| Formula | Symmetry | System | Method | Result |
|---|---|---|---|---|
| hexagonal MnTe(10-12) deposited on cubic Si(110) | - | - | r²SCAN+rVV10 | ideal work of separation 1.24 J/m2; minimum distance across the interface d_min 2.50 Å; interfacial dipole shift -0.788 eV |
| SbSiTe3 | R-3 | at 300 K | r²SCAN+rVV10 | 50% thermal conductivity accumulation frequency 28 cm-1; 90% thermal conductivity accumulation frequency 76 cm-1 |
| Sr₃MgRu₂O₉ | P2₁/c | - | r²SCAN shifted to the HSE06 gap | calculated E_onset − E_g 0.13 eV; photon energy at which the direct absorption coefficient reaches 10 μm⁻¹ 2.97 eV; absorption coefficient at 589 nm from direct transitions 0.00 per μm; limiting efficiency of a 0.5-micrometre-thick solar cell based on the direct absorption spectrum 8.6 % |
| InGaS₂ | I4/mcm | - | r2SCAN meta-GGA | lowest optical phonon frequency at Γ (imaginary shown as negative) 46.99 cm-1 |
| GeHF₅ | Cc | - | r²SCAN+rVV10 | splitting of the top two valence bands 0.22 eV |
| La3AuGa2 | P4/mmm | -1.5% biaxial strain in the (001) plane | DFT-LDA | calculated band-gap energy 0.00 eV |
| Na₂HgO₂ | I4/mmm | - | r2SCAN meta-GGA | energy above the convex hull 0.0 meV/atom; atomization energy per atom 2.87 eV/atom; ρ 6.06 g/cm³; energy of formation including the spin-orbit interaction -1.221 eV/atom |
| Ca₂Pt₆GeP | Pmmn | - | r2SCAN meta-GGA | unscreened free-electron (Drude) plasma energy 3.52 eV; smallest principal value of unscreened ħω_p 3.15 eV; lowest plasmon energy ħω_pl 11.59 eV; solar absorptance of an opaque sample 40 %; visible light transmittance of a 10 nm film 26 %; hyperbolic bandwidth 0.00 eV |
| Sr2GaNbO6 | I4/m | - | r2SCAN meta-GGA | splitting of the top two valence bands 0.00 eV |
| MgRuB | Cmcm | - | r2SCAN meta-GGA | minimum Ru–B interatomic distance 2.12 Å; minimum Mg–B interatomic distance 2.46 Å |
| Sc2Rh3Al | P4/mmm | - | r2SCAN meta-GGA | unscreened free-electron (Drude) plasma energy 3.14 eV; smallest principal value of unscreened ħω_p 1.82 eV; lowest plasmon energy ħω_pl 14.33 eV; quasi-static Q_LSPR (−ε_1/ε_2) at 633 nm 0.13; solar absorptance of an opaque sample 44 %; visible light transmittance of a 10 nm film 35 % |
| NdFeSi | P4/nmm | - | r2SCAN meta-GGA | average Nd Bader charge 1.27 e; average Fe Bader charge -0.12 e; average Si Bader charge -1.15 e |
| BaAlH₅ | Pna2₁ | - | r2SCAN meta-GGA | K_0 40 GPa |
| NbVO5 | Pnma | Cd substituting for V, 1 in 4 | r²SCAN+D3(BJ)-ATM | net μ_spin per cell 3 μ_B; largest atomic spin magnetic moment 1.067 μ_B |
| NaPtPS₄ | I4/mcm | at 1.5 gigapascals | DFT-LDA | atomic volume 20.1 A^3/atom |
| CaSnIrO₆ | P-31c | - | r2SCAN meta-GGA | atomic volume 13.3 A^3/atom |
| Hf₂FeRh | P4/mmm | - | r2SCAN meta-GGA | principal EFG component V_zz at the Rh site -3.72 ×10²¹ V/m²; η_Q(Rh) 0.00 |
| cesium magnesium phosphate | P2₁/c | - | r2SCAN meta-GGA | cesium 5p occupation number per atom 6.0; occupied Cs 5p band center relative to the valence band maximum -6.29 eV; phosphorus 3p occupation number per atom 1.0; occupied P 3p band center relative to the valence band maximum -4.57 eV; oxygen 2p occupation number per atom 5.2; occupied O 2p band center relative to the valence band maximum -2.27 eV |
| W3Te2Se4 | P-6m2 | W vacancy, site 1a at 0 0 0 | r²SCAN+rVV10 with HSE06 band edges | ε(1+/2+) − E_v 0.10 eV; E_c − ε(1+/2+) 0.99 eV; ε(0/1+) − E_v 0.41 eV; E_c − ε(0/1+) 0.68 eV; ε(1-/0) − E_v 0.75 eV; E_c − ε(1-/0) 0.34 eV |
| Y₅Rh₂Pt₂ | Cmce | - | r2SCAN meta-GGA | ω_p 2.27 eV; r.m.s. Fermi speed 2.98 ×10⁵ m/s; resistivity–mean free path product (ρλ) 30.0 ×10⁻¹⁶ Ω m²; lowest plasma frequency ω_p 2.16 eV; maximum plasma frequency 2.39 eV; ρ_0λ along the best axis 25.7 ×10⁻¹⁶ Ω m² |
| Mg₄Ir₂GaSi | P-6m2 | - | r2SCAN meta-GGA | modulus of rigidity 57.1 GPa; Young's modulus 146 GPa; Poisson ratio (ν) 0.28; ρ 7.06 g/cm³; bulk modulus under hydrostatic loading 102 GPa; universal anisotropy index (5G_V/G_R + K_V/K_R − 6) 0.31 |
| CuInHfS₄ | Imma | Mg incorporated on the In sublattice (Mg_In) | HSE06 hybrid DFT | ε(1-/0) − E_v 0.02 eV; E_c − ε(1-/0) 1.28 eV |
| PtF4 | Fdd2 | at 600 K | r2SCAN meta-GGA | intragrain lattice thermal conductivity along a for a grain size of 100 nm 1.6 W m⁻¹ K⁻¹; intragrain lattice thermal conductivity along b for a grain size of 100 nm 2.1 W m⁻¹ K⁻¹; intragrain lattice thermal conductivity along c for a grain size of 100 nm 1.0 W m⁻¹ K⁻¹ |
| RbGaSn₂F₈ | P-1 | - | r²SCAN+rVV10 | splitting of the top two valence bands 1.01 eV |